Calculated properties

Calculations on BaSn2Ge2 (space group I4/mmm) with r2SCAN (remark: elastically unstable) yield an elastic constant C11 of 56.4 GPa, an elastic constant C12 of 40.9 GPa, an elastic constant C13 of 37.7 GPa, an elastic constant C33 of 60.0 GPa, an elastic constant C44 of -5.3 GPa and an elastic constant C66 of 1.7 GPa.
Calculations on trigonal AgMgCrF6 (space group P-31c) with r2SCAN+U yield an atomic volume of 13.5 Å3/atom.
Calculations on monoclinic Ba3RhIn (space group Pm) with r2SCAN yield a magnetic moment per atom of 0.07 μB/atom.
With r2SCAN, we obtain for trigonal SrGa2Ge2 (space group P-3m1) a formation energy from the elements of -0.39 eV/atom.
With r2SCAN, we obtain for rhombohedral LaMgAuAg (space group R3m) a product of resistivity and electron mean free path in the ab plane of 10.05 10⁻¹⁶ Ω m² and a bulk resistivity × MFP, c direction of 20.44 10⁻¹⁶ Ω m².
Calculations on tetragonal Ba4Pd2O (space group I4/mmm) with r2SCAN yield an EFG Vzz (O) of 4.32 ×10²¹ V/m², an oxygen electric field gradient (EFG) asymmetry parameter of 0.00, a size of the O NMR quadrupolar coupling CQ of 2.67 MHz and a position of the highest-frequency peak in the oxygen NQR spectrum of 0.802 MHz.
With r2SCAN, we obtain for SrY3Ag4 (space group P4/mmm) a bulk resistivity times mean free path along the axis where the product is largest of 13.3 ×10⁻¹⁶ Ω m².
Calculations on orthorhombic Ti2NbGa3 (space group Cmmm) with r2SCAN yield an elastic constant C11 of 190 GPa, an elastic constant C12 of 117 GPa, an elastic constant C13 of 106 GPa, an elastic constant C22 of 192 GPa, an elastic constant C23 of 105 GPa and an elastic constant C33 of 208 GPa.